{"compound": "iridium(IV) sulfide", "space_group": "Pnma", "method": "r2SCAN meta-GGA", "total spin moment per formula unit [μB]": 0.00}
{"compound": "Ba3 Ca5 Sr1", "space_group": "P6_3/mcm", "method": "r2SCAN meta-GGA", "total spin moment per formula unit [μB]": 0.17}
{"compound": "ThPb", "space_group": "Fm-3m", "method": "r2SCAN meta-GGA", "total spin moment per formula unit [μB]": 0.00}
{"compound": "Pa2 Se1 Si1", "space_group": "R-3m", "method": "r2SCAN meta-GGA", "total spin moment per formula unit [μB]": 0.00}
{"compound": "Ba2 Nb1 O6 Sr1", "space_group": "P2_1/c", "method": "r2SCAN meta-GGA", "total spin moment per formula unit [μB]": 1.0}
{"compound": "CoPd", "space_group": "Pm-3m", "method": "PW91", "remark": "other calculations of this phase find no net moment", "total spin moment per formula unit [μB]": 2.21}
{"compound": "Ga1 Ru4 Sc5", "space_group": "Cmmm", "method": "r2SCAN meta-GGA", "total spin moment per formula unit [μB]": 0.00}
{"compound": "N8 P4 Pb1 Sn1", "space_group": "Pc", "method": "r²SCAN+rVV10", "total spin moment per formula unit [μB]": 0.00}
{"compound": "LiMnTaS3", "space_group": "P3m1", "method": "r2SCAN meta-GGA", "total spin moment per formula unit [μB]": 0.00}
{"compound": "La12 Pd12 Sn11 Zr1", "space_group": "Amm2", "method": "r2SCAN meta-GGA", "total spin moment per formula unit [μB]": 0.46}
{"compound": "Co1 Fe1 Li4 S4", "space_group": "Pm", "method": "r2SCAN meta-GGA", "total spin moment per formula unit [μB]": 0.00}
{"compound": "RhIrS3", "space_group": "P2/c", "method": "r2SCAN meta-GGA", "total spin moment per formula unit [μB]": 0.00}